Computed values

According to r2SCAN, AlLuF$_6$ (space group Fm$\bar{3}$m) has a crystallographic density D$_x$ of 4.32 g/cm³, a formation energy with respect to competing phases of 31 meV per atom and an E$_{coh}$ of 5.75 eV/atom.
Measurements on GeS2 (orthorhombic, Fdd2) find a density of 2.94 g/cm³ (287 K). Measurements on GeS2 (phase not stated) find a cohesive energy of 3.63 eV per atom (heats of formation). According to PBE, germanium(IV) sulfide (GeS$_2$) (space group Pmc2$_1$) has a crystallographic density D$_x$ of 2.64 g/cm³, a formation energy with respect to competing phases of 52 meV per atom and an E$_{coh}$ of 3.57 eV/atom.
At the r2SCAN level, CoCuRbF$_6$ (space group Cc) shows a crystallographic density D$_x$ of 4.01 g/cm³, a formation energy with respect to competing phases of 2 meV per atom and an E$_{coh}$ of 3.94 eV/atom.
At the PBE level, alpha-strontium uranate shows a crystallographic density D$_x$ of 7.71 g/cm³ and an E$_{coh}$ of 6.58 eV/atom.